AgCd2ScSe2S2 (Cm)
functional: G0W0@r2SCAN (with r2SCAN's spin-orbit coupling added)
calculated smallest direct gap from G0W0 with spin-orbit coupling: 2.31 eV
calculated G0W0+SOC direct–fundamental gap difference: 0.00 eV